Computed values

DFT (r2SCAN) gives RuFeTaSc [F-43m, No. 216] an unscreened Drude plasma frequency ħω_p of 2.22 eV, a first (lowest) plasmon energy of 13.18 eV, a fraction of incident sunlight absorbed by an opaque specimen of 45 %, a fraction of daylight transmitted by a 10-nm-thick film of 17 % and a mean imaginary dielectric constant ε₂ due to interband transitions at wavelengths of 800 to 2500 nm of 39. DFT (r2SCAN) predicts that CuCoTi4 [P4/mmm, No. 123] has an unscreened Drude plasma frequency ħω_p of 3.56 eV, a lowest unscreened intraband plasma energy over electric-field directions of 2.53 eV, a first (lowest) plasmon energy of 16.17 eV, a fraction of incident sunlight absorbed by an opaque specimen of 40 %, a fraction of daylight transmitted by a 10-nm-thick film of 17 % and a width of the hyperbolic region of 0.00 eV. DFT (r2SCAN) predicts that Ga4Pt4Sr3 [Immm, No. 71] has an unscreened Drude plasma frequency ħω_p of 4.48 eV, a lowest unscreened intraband plasma energy over electric-field directions of 4.02 eV, a first (lowest) plasmon energy of 11.88 eV, a plasmonic FOM (−Re ε/Im ε) at 633 nm of 0.49, a fraction of incident sunlight absorbed by an opaque specimen of 37 % and a fraction of daylight transmitted by a 10-nm-thick film of 36 %. DFT (r2SCAN) predicts that ZnPt2CaSi2 [P-3m1, No. 164] has an unscreened Drude plasma frequency ħω_p of 6.38 eV, a lowest unscreened intraband plasma energy over electric-field directions of 2.05 eV, a first (lowest) plasmon energy of 16.76 eV, a plasmonic FOM (−Re ε/Im ε) at 633 nm of 0.30 and a fraction of incident sunlight absorbed by an opaque specimen of 38 %. DFT (r2SCAN) predicts that Ti4Zr3 [P63/m, No. 176] has an unscreened Drude plasma frequency ħω_p of 2.49 eV, a lowest unscreened intraband plasma energy over electric-field directions of 2.19 eV, a first (lowest) plasmon energy of 9.48 eV, a plasmonic FOM (−Re ε/Im ε) at 633 nm of 0.09, a fraction of incident sunlight absorbed by an opaque specimen of 38 % and a fraction of daylight transmitted by a 10-nm-thick film of 17 %. DFT (r2SCAN) predicts that Au2CuMg [P4/mmm, No. 123] has an unscreened Drude plasma frequency ħω_p of 8.48 eV, a lowest unscreened intraband plasma energy over electric-field directions of 7.78 eV, a plasmonic FOM (−Re ε/Im ε) at 633 nm of 1.5, a fraction of incident sunlight absorbed by an opaque specimen of 20 %, a fraction of daylight transmitted by a 10-nm-thick film of 35 % and a width of the hyperbolic region of 0.00 eV. DFT (r2SCAN) gives Ag5Ni2La4 [P2/m, No. 10] an unscreened Drude plasma frequency ħω_p of 3.14 eV, a lowest unscreened intraband plasma energy over electric-field directions of 2.71 eV, a first (lowest) plasmon energy of 10.37 eV, a plasmonic FOM (−Re ε/Im ε) at 633 nm of 0.26, a fraction of incident sunlight absorbed by an opaque specimen of 40 % and a fraction of daylight transmitted by a 10-nm-thick film of 31 %. DFT (r2SCAN) predicts that Ir4Mg8La [I4/mmm, No. 139] has an unscreened Drude plasma frequency ħω_p of 3.98 eV, a lowest unscreened intraband plasma energy over electric-field directions of 3.10 eV, a first (lowest) plasmon energy of 11.65 eV, a plasmonic FOM (−Re ε/Im ε) at 633 nm of 0.07, a fraction of incident sunlight absorbed by an opaque specimen of 41 % and a fraction of daylight transmitted by a 10-nm-thick film of 33 %. DFT (r2SCAN) predicts that La2NiN3 [Immm] has an unscreened Drude plasma frequency ħω_p of 2.07 eV, a lowest unscreened intraband plasma energy over electric-field directions of 0.98 eV, a first (lowest) plasmon energy of 11.94 eV, a fraction of incident sunlight absorbed by an opaque specimen of 68 %, a fraction of daylight transmitted by a 10-nm-thick film of 47 % and a width of the hyperbolic region of 0.39 eV. r2SCAN+rVV10 gives IrAsTe4 [P2/m, No. 10] an unscreened Drude plasma frequency ħω_p of 4.53 eV, a lowest unscreened intraband plasma energy over electric-field directions of 4.20 eV, a first (lowest) plasmon energy of 18.98 eV, a fraction of incident sunlight absorbed by an opaque specimen of 41 %, a fraction of daylight transmitted by a 10-nm-thick film of 14 % and a width of the hyperbolic region of 0.00 eV. DFT (r2SCAN) predicts that AgRh2Mg3Y3 [P-62m, No. 189] has an unscreened Drude plasma frequency ħω_p of 3.32 eV, a lowest unscreened intraband plasma energy over electric-field directions of 2.82 eV, a first (lowest) plasmon energy of 11.81 eV, a plasmonic FOM (−Re ε/Im ε) at 633 nm of 0.26, a fraction of incident sunlight absorbed by an opaque specimen of 35 % and a fraction of daylight transmitted by a 10-nm-thick film of 25 %. DFT (r2SCAN) gives GaCuPdMg3Y3 [P-6, No. 174] an unscreened Drude plasma frequency ħω_p of 3.61 eV, a lowest unscreened intraband plasma energy over electric-field directions of 2.74 eV, a first (lowest) plasmon energy of 12.26 eV, a plasmonic FOM (−Re ε/Im ε) at 633 nm of 0.16, a fraction of incident sunlight absorbed by an opaque specimen of 37 % and a fraction of daylight transmitted by a 10-nm-thick film of 25 %. DFT (r2SCAN) gives Y3Pt5 [Cmcm] an unscreened Drude plasma frequency ħω_p of 3.46 eV, a lowest unscreened intraband plasma energy over electric-field directions of 3.32 eV, a first (lowest) plasmon energy of 12.41 eV, a plasmonic FOM (−Re ε/Im ε) at 633 nm of 0.03, a fraction of incident sunlight absorbed by an opaque specimen of 42 % and a fraction of daylight transmitted by a 10-nm-thick film of 21 %. DFT (r2SCAN) gives ZnNi2Sr [R3m, No. 160] an unscreened Drude plasma frequency ħω_p of 4.23 eV, a lowest unscreened intraband plasma energy over electric-field directions of 2.44 eV, a first (lowest) plasmon energy of 6.07 eV, a plasmonic FOM (−Re ε/Im ε) at 633 nm of 0.01, a fraction of incident sunlight absorbed by an opaque specimen of 44 % and a fraction of daylight transmitted by a 10-nm-thick film of 29 %. r2SCAN+rVV10 predicts that SrCuBi2 [P4/nmm] has an unscreened Drude plasma frequency ħω_p of 4.87 eV, a lowest unscreened intraband plasma energy over electric-field directions of 2.27 eV, a first (lowest) plasmon energy of 2.29 eV, a photon-energy span of the clear window above the plasmon of 0.00 eV, a plasmonic FOM (−Re ε/Im ε) at 633 nm of 0.44 and a fraction of incident sunlight absorbed by an opaque specimen of 39 %. DFT (r2SCAN) predicts that Al2CoFe [P4/mmm, No. 123] has an unscreened Drude plasma frequency ħω_p of 4.61 eV, a lowest unscreened intraband plasma energy over electric-field directions of 4.34 eV, a fraction of incident sunlight absorbed by an opaque specimen of 47 %, a fraction of daylight transmitted by a 10-nm-thick film of 32 % and a mean imaginary dielectric constant ε₂ due to interband transitions at wavelengths of 800 to 2500 nm of 20.